DFT results

## Ag2BeSnSe4 [#121]
r²SCAN+rVV10 results
298 K rms displacement ⟨u_c²⟩^(1/2) of selenium atoms: 0.121 Å
u_rms of Se perpendicular to c at 298 K: 0.129 Å

## CsY(SeO3)Cl2 [#14]
r²SCAN+rVV10 results
Cs a-axis RMS displacement at 298 K: 0.147 Å
rms displacement u_rms of Cs along [010] at T = 298 K: 0.233 Å
298 K rms displacement ⟨u_c²⟩^(1/2) of cesium atoms: 0.171 Å
Y a-axis RMS displacement at 298 K: 0.085 Å
rms displacement u_rms of Y along [010] at T = 298 K: 0.085 Å
298 K rms displacement ⟨u_c²⟩^(1/2) of yttrium atoms: 0.146 Å